Simulation summary

1. Hf₂RhTa₂ (I4/mmm): DFT (r2SCAN) volume per atom 18.3 A^3/atom
2. β-AgGaO₂: DFT (r2SCAN) electron Fröhlich coupling constant 0.998, e⁻ polaron binding energy 48 meV, m*_pol (electron) 0.29 m0, average longitudinal optical (LO) phonon energy 48 meV
3. F₈InNa₂Ni (P2/m), fixed Ag₂InNiF₈ cell: rev-vdW-DF2 total magnetic moment per atom 0.08 Bohr magnetons per atom
4. Co₄Ga₂Y₃ (C2/m): DFT (r2SCAN) C44 56.8 GPa, C55 20.2 GPa, C66 28.6 GPa, C15 -17.8 GPa, C25 10.6 GPa, C35 17.4 GPa
5. BaHg₂Sn₂(111) surface (P4/nmm): DFT (r2SCAN) workfunction 3.63 eV
6. Cr₂GeMnN (I4/mcm): DFT (r2SCAN) number of 4p electrons per germanium atom in filled states 3.2, occupied Ge 4p band center relative to the Fermi level -3.59 eV, number of 2p electrons per nitrogen atom in filled states 4.2, occupied N 2p band center relative to the Fermi level -5.97 eV
7. CaYCuTe3 (P21/m), electrons: r2SCAN + spin-orbit coupling (remark: The undoped crystal's own electrons and holes change the coefficient by 10 μV/K or more up to 10¹⁸ per cm³ at 600 K and up to 10¹⁹ at 900 K, and the second set's often at heavier doping and lower temperature too. Those values hang on the gap, and on giving electrons and holes the same relaxation time. r2SCAN usually makes a gap too narrow. HSE06 gives these bands a gap of 0.92 eV) Seebeck coefficient S at T = 900 K and doping concentration 1e+18 cm⁻³ -148 μV/K, Seebeck coefficient S at T = 900 K and doping concentration 1e+19 cm⁻³ -295 μV/K, Seebeck coefficient S at T = 900 K and doping concentration 1e+20 cm⁻³ -168 μV/K
8. Pnma CaSc2O4(001) on I4/mmm Ca4As2O(001): r2SCAN+rVV10 with HSE06 band edges E_v(CaSc₂O₄) - E_v(Ca₄As₂O) -3.22 eV, E_c(CaSc₂O₄) - E_c(Ca₄As₂O) 0.117 eV
9. Pr2Zr2O5S2 (I4/mmm), -3% biaxial strain in the (001) plane: hybrid DFT (HSE06) maximum local spin moment 1.901 Bohr magnetons
10. BrINa₄O (I4mm): DD-r2SCANH computed minimum direct band gap 5.001 eV
11. S₄ScY₃ (Cmmm): DFT (r2SCAN) NN Sc–S separation 2.67 Å, NN Y–S separation 2.73 Å
12. Li₂MoO₁₅P₅ (P2₁/m): r2SCAN+U+rVV10 (remark: the magnetic order is undecided) total magnetic moment per atom 0.13 Bohr magnetons per atom